DFT results

1. ordered Hg₀.₂₅Cd₀.₇₅S (P-43m), interstitial S: r²SCAN+rVV10 with HSE06 band edges number of unpaired electrons per defect of charge +2 0.00, number of unpaired electrons per defect of charge +1 1, number of unpaired electrons per defect of charge 0 0.00
2. rock-salt PbTe (Fm-3m), antisite Pb on the Te sublattice: r²SCAN+rVV10 with HSE06 band edges number of unpaired electrons per defect of charge +4 0.00, number of unpaired electrons per defect of charge +2 0.00, number of unpaired electrons per defect of charge +1 3, number of unpaired electrons per defect of charge 0 2, number of unpaired electrons per defect of charge -1 1, number of unpaired electrons per defect of charge -2 0.00